Compound; Space group; System; Method; Result
tetragonal In2AsP; P-4m2; -; the study of doping limits (r²SCAN+rVV10, against HSE06's band edges); "E_C − E_F at the n-type doping limit -1.05 eV; p-type Fermi-level pinning energy above the valence-band maximum -0.52 eV"
tetragonal La2YScO; P4/mmm; -; r²SCAN+rVV10; "reflectivity at 450 nm 57 %; reflectivity at 550 nm 58 %; reflectivity at 633 nm 60 %; reflectivity at 650 nm 60 %"
rhombohedral HgCdO2; R-3m; -; r2SCAN meta-GGA; "C11 105 GPa; C12 56.7 GPa; C13 81.8 GPa; C33 288 GPa; C44 -0.1 GPa; C14 1.7 GPa"
AlN; -; Zr_Al–S_N complex; PBE0; "transition level ε(2+/+) measured from the VBM 3.85 eV; transition level ε(+/0) measured from the VBM 4.75 eV; transition level ε(0/−) measured from the VBM 5.94 eV"
Ni4Al; -; thin film exposing the (001) face, thickness of about 7 Å, with substitution of the outermost Al by Ga; DFT (PBEsol); "near-Fermi-level density of states (DOS, window half-width ≈ 0.2 eV) 1.373 states/eV per atom; near-E_F spin polarization -40.68 %; max. atomic spin moment m_s 0.302 μB"
monoclinic MnSiO3; C2/c; -; r²SCAN+U+rVV10; "maximum local magnetic moment 4.23 μB; μ_0M_s 0.00 T; magnetic energy difference ΔE = E_other − E_FM (lowest-energy other order) -14 meV per magnetic atom"
orthorhombic Al3GaN2P2; Cmm2; -; HSE06 hybrid DFT; volume 14.9 Å³/atom
C12H12Br2N2Zn; P-1; -; r²SCAN+rVV10 shifted to the HSE06 gap; "optical absorption edge at 1 μm⁻¹ (direct transitions only) 4.68 eV; calculated onset energy in excess of the band gap E_g 0.06 eV; optical absorption edge at 10 μm⁻¹ (direct transitions only) 5.30 eV; linear absorption coefficient (direct transitions, 589 nm) 0.00 per μm; ideal solar cell efficiency for a 0.5 μm thick absorber with direct absorption only 0.0 %"
P4/nmm LaCuOSe(101) on R-3m KNdTe2(0001); -; -; r²SCAN+rVV10; "interfacial work of separation 0.92 J m-2; shortest film–substrate distance 2.78 Å; interfacial dipole shift 0.83 eV"
Te (10-10) (P3121)/BaTiO3 (210) (P4mm) junction; -; -; r²SCAN+rVV10 with HSE06 band edges; "VBM of Te relative to BaTiO3 2.07 eV; CBM of Te relative to BaTiO3 -0.80 eV"
orthorhombic CaSiN2; Pbca; point defect S_N, 8c site at fractional coordinates (0.15, 0.72, 0.04), growth optimized for forming this defect; r²SCAN with HSE06 band edges; "formation energy at the VBM for charge state +1 0.44 eV; formation energy at the VBM for charge state -1 8.38 eV"
orthorhombic ZnScCrS4; Imma; -; HSE06 hybrid DFT; calculated E_g (direct) 2.03 eV